Calculated properties

Cd2(SO4)(OH)2 [C2/c, #15] by r²SCAN (remark: without LO-TO splitting) -> highest zone-center phonon frequency 3655 cm-1
TaVTi4Ga2 [I4/mmm] by PBEsol (remark: without LO-TO splitting) -> highest zone-center phonon frequency 279 cm-1
VNi2Si3 [P-4m2, #115] by r²SCAN (remark: without LO-TO splitting) -> highest zone-center phonon frequency 382 cm-1
Tl9GdTe6 [I4/m, #87] by r2SCAN+rVV10 (remark: without LO-TO splitting) -> highest zone-center phonon frequency 113 cm-1
GaTaO4 [F-43m] by r2SCAN+D3(BJ)-ATM (remark: without LO-TO splitting) -> highest zone-center phonon frequency 1062 cm-1
alpha-ThSi2-type LaSi2 by LDA (remark: without LO-TO splitting) -> highest zone-center phonon frequency 428 cm-1
CmCl3 [P63/m], +1.2% shear strain between [11-20] and [1-100] by PBEsol (remark: without LO-TO splitting) -> highest zone-center phonon frequency 261 cm-1
YInCO [P63mc] by HSE06 (remark: without LO-TO splitting) -> highest zone-center phonon frequency 587 cm-1
Fe3Al2Si3O12 [Cc, #9] by r2SCAN+U (remark: without LO-TO splitting) -> highest zone-center phonon frequency 1040 cm-1
NiSiO3 [R-3], -0.75% uniaxial strain along [0001] by HSE06 (remark: without LO-TO splitting) -> highest zone-center phonon frequency 807 cm-1
Bi12ZrO20 [I23, #197] by MACE-MPA-0 (machine-learned potential) (remark: without LO-TO splitting) -> highest zone-center phonon frequency 630 cm-1
rhombohedral EuOF by r²SCAN (remark: without LO-TO splitting) -> highest zone-center phonon frequency 432 cm-1
Cu7Co [Fm-3m] by HISS (remark: not the ground state; without LO-TO splitting) -> highest zone-center phonon frequency 250 cm-1
Au3ScO6 [P-1, #2] by r²SCAN (remark: without LO-TO splitting) -> highest zone-center phonon frequency 729 cm-1
CdSnAsSb [R3m, #160], +1.5% uniaxial strain along [0001] by r²SCAN (remark: without LO-TO splitting) -> highest zone-center phonon frequency 224 cm-1
Ti4NiCu [P4/mmm, #123] by PBEsol (remark: without LO-TO splitting) -> highest zone-center phonon frequency 315 cm-1